Computed values

According to r²SCAN, TiNb$_{2}$P (No. 63) has a DOS at E$_{F}$ of 0.52 per eV per atom.

According to r²SCAN+rVV10, In$_{3}$Te$_{2}$Se$_{2}$ (No. 12) has a DOS at E$_{F}$ of 0.20 per eV per atom.

At the r²SCAN level, Bi$_{3}$IrO$_{7}$ (No. 63) shows a DOS at E$_{F}$ of 0.26 per eV per atom.

At the r²SCAN level, CaSc$_{5}$Ga$_{6}$ (No. 12) shows a DOS at E$_{F}$ of 0.49 per eV per atom.